Simulation summary

When Tl₄CeTe₄ [C2/m] is calculated with r²SCAN+rVV10, the Bader volume averaged over Tl sites is 33.4 Å^3, the Bader volume averaged over Ce sites is 21.5 Å^3 and the Bader volume averaged over Te sites is 41.0 Å^3.

When A15 Cr₃Ir is calculated with HSEsol (remark: in its own antiferromagnetic order), the net magnetic moment μ is 0.00 Bohr magnetons per atom.